First-principles data

film of Pm-3m Fe4N(100) on Pm-3m Po(100) | r2SCAN+rVV10 | work of interfacial separation 2.35 J/m2 | shortest interatomic distance across the interface 2.61 angstrom | ΔΦ (Fe4N relative to Po) -0.19 eV
film of P63/mmc Zr(10-10) on P63mc GaN(10-10) | r2SCAN+rVV10 (remark: this method failed a lab check: work of separation) | work of interfacial separation 3.97 J/m2
film of I-42d CdGeAs2(110) on P63/mmc WS2(0001) | r2SCAN+rVV10 | work of interfacial separation 0.25 J/m2 | shortest interatomic distance across the interface 3.18 angstrom | dipole potential step across the interface -0.04 eV
Fm-3m ScSe(100) on Fm-3m LiCl(100) | r2SCAN+rVV10 (remark: this method failed a lab check: work of separation) | work of interfacial separation 0.247 J/m2
film of R-3 BiI3(0001) on P63mc MgTe(10-10) | r2SCAN+rVV10 | work of interfacial separation 0.21 J/m2 | shortest interatomic distance across the interface 3.17 angstrom | dipole potential step across the interface -0.94 eV
Pm-3m ScRh3(100) on I-42d CuInTe2(001) | r2SCAN+rVV10 (remark: this method failed a lab check: work of separation) | work of interfacial separation 2.79 J/m2
film of P4/nmm SrTiN2(001) on I4/mmm Sr2TiO4(001), lattice match 2 | r2SCAN+rVV10 | work of interfacial separation 0.587 J/m2 | shortest interatomic distance across the interface 2.46 angstrom | dipole potential step across the interface 0.301 eV
Pnma Sr2Si(100) on Pnma YFeO3(110) | r2SCAN+rVV10 | work of interfacial separation 1.89 J/m2 | shortest interatomic distance across the interface 2.32 angstrom | dipole potential step across the interface -0.901 eV
I41/amd BaCu2O2(001) on Pnma Sb2S3(100) | r2SCAN+rVV10 | work of interfacial separation 0.714 J/m2 | shortest interatomic distance across the interface 2.06 angstrom
NiAl(110) on Al2O3(11−20) (corundum structure) | r2SCAN+rVV10 (remark: this method failed a lab check: a work of adhesion's change between two substrates) | work of separation (WoS) 1.42 J/m2 | min(W_sep, 2γ_metal) 1.42 J/m2 | contact angle θ 107 °
V2O5(001)–Pt(111) interface | r2SCAN+rVV10 (remark: this method failed a lab check: a work of adhesion's change between two substrates) | work of separation (WoS) 0.63 J/m2 | min(W_sep, 2γ_metal) 0.63 J/m2 | contact angle θ 134 °
film of Fd-3m ZrMo2(110) on Pnma CaSnO3(100) | r2SCAN+rVV10 (remark: this method failed a lab check: work of separation) | work of interfacial separation 3.85 J/m2
film of Fm-3m TiN(100) on F-43m CdSe(100) | r2SCAN+rVV10 (remark: this method failed a lab check: work of separation) | work of interfacial separation 0.835 J/m2
I-4 Cu2ZnGeTe4(100) on Fm-3m SrF2(110) | r2SCAN+rVV10 | work of interfacial separation 0.14 J/m2 | shortest interatomic distance across the interface 3.31 angstrom | dipole potential step across the interface 0.20 eV
film of R-3 CaMgC2O6(10-14) on I-42d CuBSe2(110) | r2SCAN+rVV10 | work of interfacial separation 0.504 J/m2 | shortest interatomic distance across the interface 1.47 angstrom | dipole potential step across the interface -0.886 eV
P63/m Ba4Ta2O9(0001) on P21/c Ba2TiO4(010) | r2SCAN+rVV10 | work of interfacial separation 1.56 J/m2 | shortest interatomic distance across the interface 2.55 angstrom | dipole potential step across the interface -0.539 eV
film of Fm-3m RbCl(100) on Fm-3m CaO(100), lattice match 2 | r2SCAN+rVV10 | work of interfacial separation 0.269 J/m2 | shortest interatomic distance across the interface 3.17 angstrom | dipole potential step across the interface -0.400 eV
film of Fm-3m RbH(100) on Fm-3m NaBr(100) | r2SCAN+rVV10 | work of interfacial separation 0.340 J/m2 | shortest interatomic distance across the interface 2.97 angstrom | dipole potential step across the interface -1.63 eV
film of I4/mmm Ba4As2O(001) on C2/c BiVO4(010) | r2SCAN+rVV10 | work of interfacial separation 1.02 J/m2 | shortest interatomic distance across the interface 2.59 angstrom | dipole potential step across the interface -2.12 eV
film of Ia-3 Lu2O3(100) on Fm-3m BaS(100) | r2SCAN+rVV10 | work of interfacial separation 1.38 J/m2 | shortest interatomic distance across the interface 2.45 angstrom | dipole potential step across the interface -0.613 eV
film of Fm-3m KBr(110) on I-42d CuGaS2(110) | r2SCAN+rVV10 | work of interfacial separation 0.334 J/m2 | shortest interatomic distance across the interface 2.43 angstrom | dipole potential step across the interface -1.27 eV
Fm-3m ScS(100) on R32 Ni3S2(10-11) | r2SCAN+rVV10 | work of interfacial separation 1.47 J/m2 | shortest interatomic distance across the interface 2.35 angstrom | ΔΦ (ScS relative to Ni3S2) -1.94 eV
film of R3m MoS2(0001) on F-43m GaP(110) | r2SCAN+rVV10 | work of interfacial separation 0.271 J/m2 | shortest interatomic distance across the interface 3.37 angstrom | dipole potential step across the interface 0.0793 eV
film of Fm-3m NdSe(100) on P6/mmm CoSn(10-10) | r2SCAN+rVV10 | work of interfacial separation 1.81 J/m2 | shortest interatomic distance across the interface 2.37 angstrom | ΔΦ (NdSe relative to CoSn) -1.75 eV
film of P-6m2 MoP(0001) on Pm-3m LaB6(111) | r2SCAN+rVV10 | work of interfacial separation 3.19 J/m2 | shortest interatomic distance across the interface 2.12 angstrom | ΔΦ (MoP relative to LaB6) 0.35 eV
Pnma IrSi(101) on P3121 Te(10-10) | r2SCAN+rVV10 (remark: this method failed a lab check: work of separation) | work of interfacial separation 1.17 J/m2
film of Immm LiC(011) on P4mm BaTiO3(100) | r2SCAN+rVV10 | work of interfacial separation 1.27 J/m2 | shortest interatomic distance across the interface 1.93 angstrom | dipole potential step across the interface -0.95 eV
film of R-3m Bi2Se3(0001) on P42/mmc PtS(100) | r2SCAN+rVV10 | work of interfacial separation 0.80 J/m2 | shortest interatomic distance across the interface 2.59 angstrom
film of Fm-3m Al(100) on I41/amd ZrSiO4(110) | r2SCAN+rVV10 (remark: this method failed a lab check: work of separation) | work of interfacial separation 0.924 J/m2
P-4m2 InGaP2(100) [zincblende (110)] on Pm-3m SrTiO3(110) | r2SCAN+rVV10 | work of interfacial separation 1.19 J/m2 | shortest interatomic distance across the interface 2.21 angstrom | dipole potential step across the interface 1.11 eV
film of I-42d AgAlSe2(101) on Cmc21 Y3GaO6(110) | r2SCAN+rVV10 | work of interfacial separation 1.21 J/m2 | shortest interatomic distance across the interface 1.78 angstrom | dipole potential step across the interface 2.15 eV
CaF2(111)–Zr(0001) interface | r2SCAN+rVV10 (remark: this method failed a lab check: a work of adhesion's change between two substrates) | work of separation (WoS) 0.79 J/m2 | min(W_sep, 2γ_metal) 0.79 J/m2 | contact angle θ 127 °